- Ta2Nb4O15 [Cm]: MACE-MPA-0 (machine-learned potential) cell volume V (42 atoms) 563.4 Å³
- GeSi5 [I-4m2, tetragonal]: GGA-PBEsol cell volume V 245.4 Å³, number of formula units Z 2
- rock-salt SrO [Fm-3m]: r²SCAN cell volume V (Z = 4) 138.1 Å³, volume per atom 17.27 Å³
- YVCu2Te4 [P2/m, monoclinic]: r²SCAN cell volume V 212.8 Å³, number of formula units Z 1
- TiIr8 [I4/mmm, tetragonal]: r²SCAN cell volume V 258.2 Å³, number of formula units Z 2, volume per atom 14.35 Å³
- hexagonal yttrium monoaluminate [P6_3/mmc, hexagonal]: GGA-PBEsol cell volume V 117.6 Å³, number of atoms in the cell 10
- MgInSc2Ni [Cmcm, orthorhombic]: r²SCAN+rVV10 cell volume V 390.3 Å³, number of formula units Z 4
- La3InO6 [R-3, rhombohedral]: r²SCAN cell volume V (hexagonal axes) 1013 Å³, number of atoms in the cell 60
- NaAg2YCl6 [R-3, rhombohedral]: r²SCANh+SOC cell volume V (hexagonal axes, Z = 3) 780.9 Å³
- yttrium oxyselenide (Y2O2Se) [P-3m1, trigonal]: r²SCAN cell volume V 86.55 Å³, number of formula units Z 1
- Mg3Ni4Pd2Sb3 [Imm2, orthorhombic]: optB86b-vdW cell volume V (Z = 2) 372.4 Å³
- perovskite dysprosium orthogallate: r²SCAN cell volume V 218.6 Å³, number of formula units Z 4
- CsMgBi [Cmcm, orthorhombic]: r²SCAN cell volume V 487.6 Å³, number of atoms in the cell 12, volume per atom 40.63 Å³
- Ge6SSe2Te3 [C2/m, monoclinic]: GGA-PBE cell volume V 585.2 Å³, number of formula units Z 2
- Zn3HgCd6S2Te8 [P1, triclinic]: MACE-MPA-0 (machine-learned potential) cell volume V 644.5 Å³, number of formula units Z 1
- L12 HfIr3: GGA-PBEsol cell volume V 60.26 Å³, number of formula units Z 1
- CaCo2As2 [I4/mmm, tetragonal]: GGA-PBE cell volume V (10 atoms) 165.6 Å³, volume per atom 16.56 Å³
- antimony(V) chloride (SbCl5) [P2_1/c, monoclinic]: r²SCAN+rVV10 cell volume V (Z = 8) 1293 Å³, volume per atom 26.93 Å³
- Hf2Zr4CN5 [P3m1, trigonal]: GGA-PBEsol cell volume V (Z = 1) 141.7 Å³
- Cs2NbO2N [Pnma, orthorhombic]: r²SCAN+rVV10 cell volume V (24 atoms) 575.3 Å³
- MgCuO2 [Cmme]: r²SCAN cell volume V 149.1 Å³, number of formula units Z 4
- edgarbaileyite (Hg6Si2O7): PET-MAD-S 1.6+D3(BJ) (machine-learned potential) cell volume V 497.0 Å³, number of atoms in the cell 30
- Cs3NbAl2Si3 [P-62m]: PET-OMat-S (machine-learned potential) cell volume V (Z = 1) 308.3 Å³
- In4P3Sb [Pmm2, orthorhombic]: r²SCAN cell volume V 223.0 Å³, number of formula units Z 1
- 2H-carborundum [P6_3mc, hexagonal]: r²SCAN cell volume V 41.32 Å³, number of formula units Z 2
- AgMgTe2 [Amm2]: r²SCAN+rVV10 cell volume V (8 atoms) 210.9 Å³
- Ti2Mo2Ru [I4/mmm, tetragonal]: r²SCAN cell volume V (10 atoms) 152.2 Å³
- Pb6TeS2Se3 [Cm, monoclinic]: GGA-PBE cell volume V 743.9 Å³, number of formula units Z 2
- Zr5Ge3 [P6_3/mcm, hexagonal]: r²SCAN cell volume V (Z = 2) 317.8 Å³
- ZrTi3S8 [R-3m]: HSE cell volume V (hexagonal axes) 744.5 Å³, number of atoms in the cell 36
- niobium monophosphide (NbP) [I4_1md, tetragonal]: LDA cell volume V (8 atoms) 122.2 Å³
- MoVS4 [P2/m, monoclinic]: HSE06+D3(BJ) cell volume V (Z = 1) 95.92 Å³